[r2SCAN+SOC] Co2Ni3 (I4/mmm): electronic density of states near the Fermi level (within about 0.2 eV) = 0.772 states/eV per atom, maximum spin magnetic moment on a single atom = 1.913 μ_B, maximum on-site orbital magnetic moment (absolute value) = 0.077 μ_B
[mBEEF] bismuth(III) telluride (P-3m1), biaxially strained by -2% in the (0001) plane: me* = 0.13 m₀; vs observed: unstrained Bi2Te3 (tetradymite, R-3m): electron mass = 0.58 m_e (density-of-states)